First-principles data

Within WC, ScTe<sub>4</sub> (P4/mcc) is found to have a unit-cell volume of 297.8 Å³ and a number of atoms in the cell of 10.

Within r2SCAN, Eu<sub>2</sub>Mn<sub>5</sub>Al<sub>12</sub> (R-3m) is found to have a unit-cell volume (hexagonal axes) of 961.6 Å³ and a number of formula units Z of 3.

Within r2SCAN, Fe<sub>7</sub>Pd<sub>9</sub> (I4/mmm) (remark: not the ground state) is found to have a unit-cell volume (Z = 2) of 450.9 Å³.

Within PBEsol, Au (R-3m) is found to have a unit-cell volume (hexagonal axes) of 153.1 Å³, a number of atoms in the cell of 9 and a volume per atom of 17.01 Å³.

Within vdW-DF2, c-Zr<sub>3</sub>N<sub>4</sub> is found to have a unit-cell volume of 339.6 Å³ and a number of formula units Z of 4.

Cs<sub>2</sub>KRbTe<sub>2</sub> (P-4m2) was studied in vdW-DF2, where its unit-cell volume (6 atoms) equals 338.9 Å³ and its volume per atom equals 56.48 Å³.

Within vdW-DF2, HfTaSi (Ima2) is found to have a unit-cell volume (Z = 4) of 216.8 Å³.

CuAsTe<sub>2</sub> (Cm) was studied in HSE06, where its unit-cell volume (8 atoms) equals 219.2 Å³.